Computed values

When Mg4La3 [I4/mmm, no. 139] is calculated with r2SCAN meta-GGA, the absorption of a small sphere in water (400 to 700 nm) is 18 μm²/μm³ and the absorption of a small sphere in water (700 to 1350 nm) is 4.1 μm²/μm³. When a substitutional tungsten impurity at the niobium site (WNb) in Cr3Nb3C [Fd-3m, no. 227] (1 in 12) is calculated with GGA-PBEsol, the substitution energy is 0.38 eV. We ran r2SCAN meta-GGA on the (011) surface of wittichenite (Cu3BiS3) (outermost layer S, subsurface Cu and S) and found that its surface energy is 0.36 J/m². When SnGa5Ac3O14 [P321, no. 150] is calculated with r2SCAN meta-GGA, the mean Bader charge (Ga) is 1.91 e, the mean Bader charge (Ac) is 2.36 e, the mean Bader charge (Sn) is 2.57 e and the mean Bader charge (O) is -1.37 e. When hole carriers in RhAsS4 [C2/m, no. 12] is calculated with HSE06 with spin–orbit coupling, the highest power factor over relaxation time (300 K) is 14 ×10¹⁰ W/(m K² s), the highest power factor over relaxation time (600 K) is 38 ×10¹⁰ W/(m K² s) and the highest power factor over relaxation time (900 K) is 60 ×10¹⁰ W/(m K² s). We ran r²SCAN+rVV10 on L12 VIr3(100) with a trigonal PtSe2(0001) overlayer and found that its work of separation is 2.35 J/m², its shortest distance across is 2.35 Å and its contact potential is -0.28 eV. We ran r2SCAN meta-GGA on BiNi2Hf2 [P4/mbm, no. 127] and found that its unscreened plasma energy of free electrons is 3.42 eV, its least unscreened plasma energy over polarisations is 2.68 eV, its lowest plasmon is 16.15 eV, its sunlight absorbed by an opaque piece is 42 %, its daylight through a 10 nm film is 21 % and its width of hyperbolic range is 0.00 eV. When a lutetium-on-rubidium antisite (LuRb) in LuRbO2 [R-3m, no. 166] (in the growth that favours it most) is calculated with r²SCAN with HSE06 band edges, the formation energy with Fermi level at valence band top (charge +2) is -3.36 eV and the formation energy with Fermi level at valence band top (charge 0) is 5.59 eV.